TiIr [Pm-3m] was studied in MACE-MPA-0 (machine-learned potential), where its cell volume equals 29.87 Å³ and its number of formula units Z equals 1.
Within r2SCAN+U+rVV10, MnSeO₄·H₂O [C2/c, #15] is found to have a conventional cell volume (Z = 4) of 403.9 Å³.
InGa₂Al₂SbAs₄ [Cm, #8] was studied in DFT-PBE, where its conventional cell volume equals 520.2 Å³ and its number of formula units Z equals 2.
In2CTe [R3m] was studied in PBE+D4, where its unit cell volume (hexagonal axes) equals 299.0 Å³, its number of formula units Z equals 3 and its volume per atom equals 24.92 Å³.
YTiNbIr₂ [I4̄m2, #119] was studied in hybrid DFT (HSE06), where its volume of the conventional unit cell equals 196.4 Å³ and its number of atoms in the cell equals 10.
Cd₆As₃P [R3̄m, #166] was studied in DFT (LDA), where its volume of the unit cell (hexagonal axes) equals 732.9 Å³, its number of formula units Z equals 3 and its volume per atom equals 24.43 Å³.
Within HISS, Ta₂NbC₃ [Amm2, #38] is found to have a cell volume V (12 atoms) of 136.0 Å³.
Within RPBE, Cd₄SSeTe₂ [Pm, #6] is found to have a unit cell volume of 265.3 Å³ and a number of atoms in the cell of 8.
sylvanite AuAgTe₄ was studied in DFT (r2SCAN), where its conventional cell volume (Z = 2) equals 352.5 Å³.
Ta₃TiSi₈ [C222, #21] was studied in DFT-PBEsol, where its unit cell volume (Z = 2) equals 340.2 Å³ and its volume per atom equals 14.18 Å³.
CdAl2GeSbAs3 [Cm] was studied in DFT (LDA), where its conventional cell volume (Z = 2) equals 393.6 Å³.
WCo₅ [P6̄2m, #189] was studied in hybrid DFT (HSE06) (remark: doubtful: the cell isn't fully relaxed), where its unit cell volume equals 71.83 Å³, its number of atoms in the cell equals 6 and its volume per atom equals 11.97 Å³.
Within DFT-PBEsol, In₈P₇As [R3, #146] is found to have a cell volume V (hexagonal axes) of 1120 Å³, a number of formula units Z of 3 and a volume per atom of 23.33 Å³.
Within DFT-PBEsol, ScMnSi [Pnma, #62] is found to have a unit cell volume of 178.4 Å³ and a number of formula units Z of 4.
Within MACE-MPA-0 (machine-learned potential), LuV₂ [P6/mmm, #191] (remark: doubtful: it relaxed to a cell whose proportions differ from the given one's by over 8%) is found to have a volume of the unit cell (3 atoms) of 56.02 Å³.
Within vdW-DF, monoclinic Ag₂CO₃ is found to have a cell volume V (12 atoms) of 167.3 Å³.